Calculated properties

Mg3BeAl3Si2 in P-62m by r2SCAN => volume of the conventional unit cell 150.1 Å³, number of formula units Z 1
AgNi2Te3 in P-3m1 by r2SCAN => volume of the conventional unit cell (Z = 2) 265.7 Å³
ScPtAl in P-6m2 by r2SCAN => volume of the conventional unit cell (3 atoms) 53.01 Å³
Na2HgTe in Fm-3m by r2SCAN => volume of the conventional unit cell (Z = 4) 439.7 Å³, volume per atom 27.48 Å³
Hf12Sn3TaO32 in P1 by r2SCAN0 => volume of the conventional unit cell 576.5 Å³, number of atoms in the cell 48, volume per atom 12.01 Å³
Ba2LuO3Br in P4/nmm by r2SCAN => volume of the conventional unit cell 290.2 Å³, number of formula units Z 2
BaCrF5 in P212121 by r2SCAN+U => volume of the conventional unit cell 390.9 Å³, number of atoms in the cell 28, volume per atom 13.96 Å³
Ru in Pm-3n by r2SCAN-L => volume of the conventional unit cell (8 atoms) 113.6 Å³